{"formula": "RbIn4I5 (rubidium indium iodide)", "sg": "I4/m, tetragonal", "xc": "LDA", "volume of the conventional unit cell [Å³]": 787.5, "number of formula units Z": 2}